First-principles data

Task: estimate the LDA result for RbLaO2 in R-3m.
Answer: unit cell volume (hexagonal axes, 12 atoms) 223.8 Å³

Task: estimate the HSE06 result for EuZnIn in Imm2.
Answer: cell volume V 317.0 Å³ and number of formula units Z 4

Task: estimate the r2SCAN result for Tl3Cu2Se3 in P4mm.
Answer: volume of the unit cell (Z = 1) 196.9 Å³

Q: What does r2SCAN+rVV10 give for CuI7 in Cm?
A: The unit cell volume is 606.2 Å³ and the number of formula units Z is 2.

Q: What does LDA give for NbV in Pm-3m?
A: The unit cell volume is 29.71 Å³ and the number of formula units Z is 1.

Q: What does r2SCAN give for BeHg4Te5 in Cm?
A: The volume of the conventional unit cell (20 atoms) is 649.5 Å³ and the volume per atom is 32.48 Å³.

Task: estimate the AM05 result for Ga in Fm-3m.
Answer: unit cell volume 70.23 Å³ and number of atoms in the cell 4

Q: What does r2SCAN give for Ag13Ga5 in Pm?
A: The unit cell volume is 303.1 Å³, the number of formula units Z is 1 and the volume per atom is 16.84 Å³.

Q: What does rev-vdW-DF2 give for ZrF4 in P2/c (remark: doubtful: it relaxed to a cell whose proportions differ from the given one's by over 8%)?
A: The volume of the conventional unit cell (10 atoms) is 122.5 Å³.

Q: What does PBEsol give for LiBiO3 in R-3?
A: The unit cell volume (hexagonal axes) is 373.4 Å³ and the number of formula units Z is 6.

Q: What does PBEsol give for Ba2MgGe2O7 in P-421m?
A: The unit cell volume is 391.7 Å³ and the number of atoms in the cell is 24.

Task: estimate the r2SCAN+rVV10 result for RbCuSb2Cl8 in P-1.
Answer: volume of the conventional unit cell (12 atoms) 350.3 Å³